Simulation summary

crystal & space group & system & method & remark & result & expt. \\
\hline
Sn3N4 & R-3m, rhombohedral & - & HSE06 hybrid DFT & - & formation energy per atom 0.6 eV/atom & - \\
Sr2BiPtO6 & C2/m, monoclinic & - & r2SCAN meta-GGA & - & average atomic basin volume of strontium from Bader analysis 16.7 Å^3; average atomic basin volume of bismuth from Bader analysis 13.5 Å^3; average atomic basin volume of platinum from Bader analysis 19.0 Å^3; average atomic basin volume of oxygen from Bader analysis 13.9 Å^3 & - \\
Sr2MnAlO6 & Fm-3m, cubic & - & r2SCAN+U & - & interband part of Im ε(ω) at a photon energy of 3 eV 0.81; interband part of Im ε(ω) at a photon energy of 5 eV 3.0 & - \\
BaMnNiP2 & I-4m2, tetragonal & Cd_Mn center, 1 of 5 replaced & HSE06 hybrid DFT & - & mean density of states in a window of roughly ±0.4 eV centred on E_F 0.301 states/eV per atom & - \\
YGa8Al7As16 (110) & I-42m, tetragonal & - & r2SCAN meta-GGA & perhaps lowered by a distortion & surface energy γ 1.2 J m-2 & - \\
RaB6 & Pm-3m, cubic & - & the study of doping limits (r2SCAN+rVV10, against HSE06's band edges) & - & p-type doping limit above the VBM -1.28 eV; CBM energy minus n-type Fermi-level pinning energy -2.92 eV & - \\
DyCu2Ge2 & I4/mmm, tetragonal & - & r2SCAN meta-GGA & - & atomic volume 17 Å^3/atom & - \\
ordered Cd0.2Zn0.8S & P3m1, trigonal & self-trapped hole (STH) & r2SCAN meta-GGA & no self-trapped carrier was found & polaron self-trapping energy 0.00 eV & - \\
Gd2IrO6 & P212121, orthorhombic & - & r2SCAN shifted to the HSE06 gap & - & calculated absorption onset energy minus bandgap 0.04 eV; direct-transition absorption onset at α = 10 × 10⁴ cm⁻¹ 2.36 eV; 589 nm absorption coefficient due to k-conserving transitions 0.00 per μm; ideal solar cell efficiency for a 0.5 μm thick absorber with direct absorption only 16.9 % & - \\
IrPt5 & C2/m & - & r2SCAN meta-GGA & - & ħω_p 6.24 eV; root-mean-square Fermi velocity 3.86 ×10⁵ m/s; ρλ 5.60 ×10⁻¹⁶ Ω m²; minimum plasma frequency 5.20 eV; ħω_p (max) 7.06 eV; ρλ along the most favorable axis 4.30 ×10⁻¹⁶ Ω m² & - \\
Nb4W3 & Cm & - & r2SCAN meta-GGA & - & calculated energy gap including spin-orbit interaction 0.00 eV & - \\
LiPbScO4 & Imma, orthorhombic & - & r2SCAN meta-GGA & - & conduction-band effective mass 0.36 m₀ & - \\
RhMoO4 & I41md, tetragonal & - & r2SCAN+U & - & electron density-of-states effective mass 4.2 m₀; effective density of states at the conduction band edge at 300 K 2.2e+20 per cm³; separation between the lowest conduction band and the next one of the same spin 0.20 eV; effective mass of holes 1.3 m₀; hole DOS mass m_dh 2.0 m₀; N_v at 300 K 7.2e+19 per cm³ & - \\
C4H5BK2O7 & P212121, orthorhombic & - & r2SCAN+rVV10 & - & C 2p electron count per atom (filled states) 2.4; barycentre of the filled part of the C 2p band referenced to the valence band edge E_v -4.74 eV; O 2p electron count per atom (filled states) 4.9; barycentre of the filled part of the O 2p band referenced to the valence band edge E_v -2.99 eV & - \\
amorphous SiO2/largely crystalline HfO2 with a layer of Y oxide & - & - & r2SCAN with HSE06's opening & a learned potential made the glass & calculated band gap E_g of the slab 5.071 eV & - \\
K2FeC4O4 & Fddd, orthorhombic & - & r2SCAN meta-GGA & - & electronic band gap at the r2SCAN level without SOC 3.86 eV & - \\
CsPdCl3 & Ibam, orthorhombic & - & r2SCAN + spin-orbit coupling & The undoped crystal's own electrons and holes change the coefficient by 10 μV/K or more up to 10¹⁸ per cm³ at 900 K, and the second set's often at heavier doping and lower temperature too. Those values hang on the gap, and on giving electrons and holes the same relaxation time. r2SCAN usually makes a gap too narrow. HSE06 gives these bands a gap of 3.05 eV; The holes are so heavy that they may hop rather than move in bands, which the calculation assumes & intrinsic σ/τ along the a axis at 900 K 0.00038 ×10¹⁸ per Ω m s & - \\
D8m Mo5Si3 & - & - & r2SCAN meta-GGA & - & unscreened Drude plasma frequency ħω_p 3.43 eV; lowest of the three principal unscreened plasma energies 3.29 eV; lowest plasmon excitation energy 22.69 eV; α_s (opaque sample) 38 %; daylight transmittance of a 10 nm film 19 %; energy width ΔE of the hyperbolic window 0.00 eV & - \\
K2YF5 & Pnma, orthorhombic & - & r2SCAN meta-GGA & - & E_above_hull 0.0 meV per atom; cohesive energy 5.05 eV/atom; theoretical density 3.41 g/cm³ & K2YF5 (Pnma): density 3.1 g/cm³ (Pr-doped) \\
Mn2HfTiO6 & R3, rhombohedral & - & r2SCAN+U & - & Pugh's ductility index (B/G) 2.27; longitudinal speed of sound 6.85 km s⁻¹; transverse sound velocity 3.61 km s⁻¹; Debye velocity 4.03 km s⁻¹; Debye temperature (Θ_D) 534 K; theoretical minimum κ_L 1.5 W/mK & - \\
MnSnGeO5 & C2/c & - & r2SCAN+U & - & E_above_hull 44 meV per atom; theoretical density 5.51 g/cm³; spin-orbit-corrected formation energy per atom -1.938 eV/atom & - \\
A15 W3Si & - & - & PBEsol+SOC & - & calculated band gap 0.0 eV & band gap 0 eV (A15, a metal, no gap) \\
ordered Hf0.5Zr1.5Pd & P4mm, tetragonal & - & r2SCAN meta-GGA & - & density of states at the Fermi level with spin-orbit coupling 0.60 per eV per atom & - \\
Yb2Ru2O7 & Fd-3m & at 600 K & r2SCAN meta-GGA & - & frequency below which phonons contribute 50% of κ_L 49 1/cm; frequency below which phonons contribute 90% of κ_L 216 1/cm & - \\
Nb2Co3Pt4 & C2/m, monoclinic & - & r2SCAN meta-GGA & - & shear modulus 97.5 GPa; Young's modulus 257 GPa; negative ratio of transverse to axial strain 0.32; theoretical density 14.6 g/cm³; incompressibility K 231 GPa; universal anisotropy index A^U 1.6 & - \\
C10H10N4O & Cc, monoclinic & - & r2SCAN+rVV10 & - & elastic constant C44 6.9 GPa; elastic constant C55 3.3 GPa; elastic constant C66 5.7 GPa; elastic constant C15 -1.9 GPa; elastic constant C25 1.3 GPa; elastic constant C35 -3.1 GPa & - \\
CsGdS2 & P63/mmc & at 600 K & r2SCAN+rVV10 & - & κ_ph 1.8 W/mK; monoisotopic lattice thermal conductivity 1.8 W/mK; lattice thermal conductivity at a grain size of 100 nm 1.4 W/mK; phononic thermal diffusivity 1.3 mm²/s; ρc_v 1.40 MJ/(m³ K); heat-capacity-weighted mean anharmonic linewidth relative to frequency (%) 3.7 & - \\
IrGa2Al & Cmcm, orthorhombic & - & r2SCAN meta-GGA & - & unscreened Drude plasma frequency ħω_p 4.68 eV; lowest of the three principal unscreened plasma energies 3.67 eV; lowest plasmon excitation energy 18.07 eV; α_s (opaque sample) 45 %; daylight transmittance of a 10 nm film 26 %; energy width ΔE of the hyperbolic window 0.00 eV & - \\
La5Sn3I & P63/mcm, hexagonal & Te_I center, 1 of 4 replaced & GGA-PBEsol & - & substitution energy -0.2 eV & - \\
Cs3Rb3ZnF8 & R-3m, rhombohedral & - & r2SCAN meta-GGA & - & VB1–VB2 splitting 0.00 eV & - \\
Ba5Sb3O & I4/mcm, tetragonal & - & r2SCAN+rVV10 shifted to the HSE06 gap & - & calculated absorption onset energy minus bandgap 0.19 eV; direct-transition absorption onset at α = 10 × 10⁴ cm⁻¹ 0.81 eV; 589 nm absorption coefficient due to k-conserving transitions 16 per μm; ideal solar cell efficiency for a 0.5 μm thick absorber with direct absorption only 12.5 % & - \\
HgZn2S2Se & R3m, rhombohedral & - & vdW-DF-C09 & - & calculated energy gap between occupied and unoccupied states 0.124 eV & - \\